First-principles data

At the r2SCAN+U+rVV10 level, CuP2O6 (No. 15) shows a shear modulus of 30 GPa and a Young's modulus of 75 GPa. At the r2SCAN meta-GGA level, AuNi9Fe2 (No. 123) (remark: metallic, and in good metals electrons carry most of the heat) shows a bulk over shear modulus of 2.21, a longitudinal sound speed of 5.68 km/s, a transverse sound speed of 3.02 km/s, a mean sound speed of 3.37 km/s, a Debye temperature of 447 K and a minimum lattice thermal conductivity of 1.3 W/(m K). At the r2SCAN shifted to the HSE06 gap level, PdCs3H5 (No. 127) shows an onset of direct absorption at 1 per μm of 4.06 eV, a theoretical onset above band gap of 0.89 eV, an onset of direct absorption at 10 per μm of 4.22 eV, a direct absorption at 589 nm of 0.00 per μm and an efficiency of an ideal solar cell 0.5 μm thick by direct absorption of 0.5 %. According to r2SCAN meta-GGA, ZnRuFe2N (No. 123) has a formation energy of -0.03 eV/atom.